When NbW5Mo [Fmm2] (+2% biaxial strain in the (010) plane) is calculated with r2SCAN, the longest W bond length in the first coordination shell is 3.255 Å and the strain perpendicular to the (010) plane is -1.632 %.